Computed values

F6FeNa in R-3 by DFT-PBEsol => conventional cell volume (hexagonal axes, Z = 3) 293.1 Å³
GeMoRu in P-6m2 by OFR2 => volume of the conventional unit cell (Z = 1) 43.12 Å³
MgZrRu4 in F-43m by DFT-HSE06 => cell volume V (24 atoms) 377.4 Å³
Co9ScTa2 in R-3m by DFT-r2SCAN => volume of the conventional unit cell (hexagonal axes) 460.1 Å³, number of atoms in the cell 36, volume per atom 12.78 Å³
La2Sc2Sb2P in I4/mmm by DFT-PBEsol => volume of the unit cell (14 atoms) 375.9 Å³, volume per atom 26.85 Å³
GePtSiZr2 in I4/m by PET-OMat-S (machine-learned potential) => cell volume V 699.7 Å³, number of atoms in the cell 40
strontium stannate in Cmcm by CHGNet 0.3.0+D3(BJ) (machine-learned potential) => cell volume (20 atoms) 268.5 Å³, volume per atom 13.43 Å³
bismuth phosphate in Cmcm by PET-OMAD-S (machine-learned potential) => unit cell volume (Z = 4) 320.3 Å³
AgFe2NaO4 in P63/mmc by r2SCAN+U => unit cell volume (Z = 2) 184.8 Å³
Ba2ErO6P in Fm-3m by OFR2 => unit cell volume (Z = 4) 508.2 Å³
Ga2InB3As6 in P3m1 by rev-vdW-DF2 => volume of the unit cell (Z = 1) 209.0 Å³
Fe3PtNi in P4mm by DFT-PBEsol => volume of the conventional unit cell (10 atoms) 120.0 Å³, volume per atom 12.00 Å³
Ca2CuInS4 in I-42m by DFT-PBEsol => unit cell volume (16 atoms) 401.1 Å³, volume per atom 25.07 Å³
Co2NbTi3 in P4/mmm by MACE-MPA-0 (machine-learned potential) => conventional cell volume (Z = 1) 87.96 Å³
NiAs-type molybdenum mononitride in P63/mmc by DFT-PBE => unit-cell volume (Z = 2) 40.19 Å³
Ni3RuSc4 in P4/mmm by DFT-r2SCAN => unit cell volume 126.2 Å³, number of formula units Z 1, volume per atom 15.78 Å³
C5GeSn2 in P3m1 by PET-OMat-S (machine-learned potential) => unit cell volume (8 atoms) 103.2 Å³
Au2AgZn in P4/mmm by MACE-MPA-0 (machine-learned potential) => unit cell volume 68.48 Å³, number of formula units Z 1, volume per atom 17.12 Å³
Al2BaSn2 in I4/mmm by DFT-r2SCAN => unit-cell volume (10 atoms) 285.9 Å³
Ag2InAlSSe3 in P1 by PET-OMAD-S (machine-learned potential) => volume of the unit cell (8 atoms) 197.6 Å³, volume per atom 24.70 Å³
TiSi2O6 in C2 by SevenNet-l3i5 (machine-learned potential) => volume of the conventional unit cell 278.7 Å³, number of formula units Z 2
Co4Fe3 in I4/mmm by DFT-r2SCAN => unit cell volume 158.5 Å³, number of formula units Z 2
HgS4Sn3 in Cmmm by DFT-PBEsol => unit-cell volume 363.7 Å³, number of formula units Z 2
O64SbSc31Sr16 in Cm by DFT-r2SCAN => volume of the unit cell 2838 Å³, number of atoms in the cell 224, volume per atom 12.67 Å³
TaW in P-1 by r2SCAN+rVV10 => unit cell volume 266.9 Å³, number of formula units Z 8
AlN2Sc in C2/m by DFT-PBEsol => conventional cell volume 236.8 Å³, number of formula units Z 6, volume per atom 9.865 Å³
A15 AuNb3 by PET-OMAD-S (machine-learned potential) => cell volume 138.5 Å³, number of formula units Z 2, volume per atom 17.32 Å³
InNi4Zr in F-43m by MS-B86bl => volume of the unit cell (24 atoms) 323.1 Å³
STe3W2 in Cm by r2SCAN+rVV10 => volume of the unit cell 588.7 Å³, number of formula units Z 4
titanium digermanide in I4/mmm by MACE-MPA-0 (machine-learned potential) => cell volume 99.01 Å³, number of atoms in the cell 6
AsPbSr in Cmcm by DFT-PBEsol => cell volume V 337.8 Å³, number of atoms in the cell 12
VNbCN in Pm by DFT-PBEsol => volume of the unit cell (8 atoms) 78.77 Å³